Simulation summary

r2SCAN meta-GGA predicts that the Zn-In-Ga compound Zn2InGa in Cmcm, no. 63 has a bare Drude plasma energy of 8.87 eV, a minimum unscreened ħω_p over polarizations of 7.64 eV, a ħω of the lowest plasmon of 12.08 eV, a quasi-static Q_LSPR (−ε_1/ε_2) at 633 nm of 1.4, a total solar absorptance of an opaque surface of 14 % and a daylight transmittance of a 10 nm film of 10 %.
r2SCAN meta-GGA predicts that titanium cobalt carbide (Ti2Co6C) in Fm-3m, no. 225 has a bare Drude plasma energy of 2.22 eV, a ħω of the lowest plasmon of 10.66 eV, a total solar absorptance of an opaque surface of 39 %, a daylight transmittance of a 10 nm film of 8 % and a mean ε2 over 800–2500 nm (interband only, no Drude term) of 32.
r2SCAN meta-GGA gives the Zr-Ru-Ga compound ZrRuGa2 in P2_1/m, no. 11 a bare Drude plasma energy of 3.65 eV, a minimum unscreened ħω_p over polarizations of 2.55 eV, a ħω of the lowest plasmon of 17.81 eV, a total solar absorptance of an opaque surface of 45 %, a daylight transmittance of a 10 nm film of 23 % and an energy width ΔE of the hyperbolic window of 0.00 eV.
r2SCAN meta-GGA gives the Li-Sc-Ir compound LiSc2Ir in Fm-3m, no. 225 a bare Drude plasma energy of 4.01 eV, a ħω of the lowest plasmon of 11.32 eV, a total solar absorptance of an opaque surface of 52 %, a daylight transmittance of a 10 nm film of 34 % and a mean ε2 over 800–2500 nm (interband only, no Drude term) of 19.